Computed values

tetragonal Sr2MgWO6, N substitutional on O, 4e (0, 0, 0.26) by r2SCAN with HSE06 band edges (remark: further charges may be stable) → trap depth Ec − Et (+2/+3) 3.88 eV, trap level Et − Ev (0/+2) 1.48 eV, trap depth Ec − Et (0/+2) 2.98 eV, trap level Et − Ev (-1/0) 1.64 eV, trap depth Ec − Et (-1/0) 2.82 eV
tetragonal LiBaScSb2 (space group I-4m2) by MACE-MPA-0 (machine-learned potential) → average volume per atom 30.4 Å^3/atom
SiC, Pd migration by the interstitial mechanism, 3C, charge +1, unpaired electrons: 1 by RPA+ on r2SCAN's orbitals (remark: The program warned of lost_moment; this method missed its lab check) → migration barrier in all three dimensions 1.54 eV
monoclinic Rb2TeSe2 (space group Cc), neutral vacancy on the Rb sublattice (7-fold site), 30-site supercell, all Δμ = 0 relative to the elemental phases by r²SCAN → energy of formation 2.93 eV
monoclinic RbC4N5 (space group P21/c) by HSE06 → calculated band gap Eg 4.99 eV
Mg2ZnHg4Te7 (space group R3m) by GGA-PBEsol → average volume per atom 33.3 Å^3/atom
C15H15Cl5Cu5N3S3 (space group Cm) by r2SCAN+rVV10 → me* (DOS) 4.1 m_0, conduction band effective density of states Nc at 300 K 2.1e+20 cm^-3, CB1–CB2 separation 0.14 eV, hole effective mass mh* 4.2 m_0, hole DOS effective mass 5.7 m_0, valence-band effective DOS at 300 K 3.5e+20 cm^-3
orthorhombic Sc2CrSbO8 (space group Cmmm) by r2SCAN + spin-orbit coupling → Cr orbital moment for magnetization along the b axis -0.012 μ_B, mL(Cr) with spins along the c direction -0.015 μ_B